Computed values

MgTi2O5 (C2/c) | r2SCAN | vibrational free energy (50 K) 74 meV/atom | vibrational free energy (100 K) 73 meV/atom | vibrational free energy (200 K) 67 meV/atom | vibrational free energy (298 K) 55 meV/atom | vibrational free energy (600 K) -18 meV/atom | vibrational free energy (1000 K) -170 meV/atom
FeICl5 (C2/c) | r2SCAN+U+rVV10 | hole mass (along b) 1.6 m_e | hole mass (at 18° from [101]) 1.7 m_e | hole mass (at 23° from [10−1]) 4.9 m_e
orthorhombic Ti$_{3}$ZrB$_{4}$ (No. 25) | r2SCAN | energy of formation -0.82 eV/atom
trigonal MnAcIO$_{6}$ (No. 149) | HSE06 | calculated band gap 2.42 eV
stannite ZnCu$_{2}$SiS$_{4}$ (No. 121) | r2SCAN | mean Bader basin volume (Cu) 13.5 Å³ | mean Bader basin volume (Zn) 13.0 Å³ | mean Bader basin volume (Si) 6.2 Å³ | mean Bader basin volume (S) 24.2 Å³
rhombohedral Fe$_{2}$Ge$_{3}$ (No. 167) | r2SCAN | interband ε2 (3 eV) 21 | interband ε2 (5 eV) 13
monoclinic CdHg$_{2}$K$_{2}$Se$_{4}$ (No. 12) | r2SCAN+rVV10 | volume 27.8 Å³/atom
triclinic IrCaLi$_{2}$Cl$_{8}$ (No. 2) | r2SCAN+rVV10 | electron mass (at 11° from the normal to the bc plane) 12 m_e | electron mass (at 11° from b) 20 m_e
ErSb2O4Cl (P4/mmm) | revPBE0 | net moment 0.38 μB/atom
Cs2Ca2Be3F12 (P213) | r2SCAN | energy of formation -3.69 eV/atom
orthorhombic InAuPtRh (No. 47) | r2SCAN | width of hyperbolic range 0.00 eV | mean interband ε2 from 800 to 2500 nm 29
rhombohedral HfLa$_{2}$SrO$_{6}$ (No. 146) | r2SCAN | elastic constant (C15) 10.1 GPa
Cs2KRbPt2C4 (Cm), -3% biaxial strain in the (010) plane, other dimensions held | PET-OMat-S (machine-learned potential) | lowest optical phonon at the zone centre (negative if imaginary) -25.18 cm⁻¹
monoclinic V$_{5}$RbSe$_{8}$ (No. 12) | r2SCAN | nearest neighbours (V–Se) 2.45 Å | nearest neighbours (Rb–Se) 3.57 Å
Au2PdAl (P4/mmm) | r2SCAN | states at Fermi level with spin-orbit coupling 0.47 per eV per atom
cubic Cd$_{4}$TeSe$_{3}$ (No. 215) | PBEsol | longitudinal speed of sound in a polycrystal 3.479 km/s | transverse speed of sound in a polycrystal 1.613 km/s | elastic Debye temperature 174.7 K
orthorhombic ZnBaOSe (No. 63) | r2SCAN | electrons per atom (filled shells, Se 4p) 5.2 | band centre from the valence band top (filled shells, Se 4p) -1.91 eV
tetragonal BeCoSi (No. 129), (111) surface | r2SCAN | surface energy 1.05 J/m2
tetragonal SnHgK$_{2}$Se$_{4}$ (No. 121) | r2SCAN+rVV10 | bulk over shear modulus 1.71 | longitudinal sound speed 2.95 km/s | transverse sound speed 1.69 km/s | mean sound speed 1.88 km/s | Debye temperature 184 K | minimum lattice thermal conductivity 0.38 W/(m K)
hexagonal AlLiC (No. 186) | HSE06+D3 | calculated band gap 2.60 eV
amorphous Sr–Al–Sc–Si–O (16.6 at.% Sr, 14 at.% Al, 8.1 at.% Sc, 3.8 at.% Si and 57.4 at.% O) | a learned potential | density 3.647 g/cm³ | number density 68.149 atoms/nm³ | mean coordination of the cations 5.366
monoclinic ZnCd$_{2}$O$_{2}$Cl$_{2}$ (No. 12) | PBEsol+D3(BJ) (remark: doubtful: it includes the strain energy of another functional's geometry) | energy of formation -1.22 eV/atom
tetragonal W$_{7}$Nb (No. 123) | r2SCAN | bulk modulus 300 GPa
orthorhombic Ag$_{4}$Ca$_{2}$Sr (No. 71) | r2SCAN | calculated band gap 0.00 eV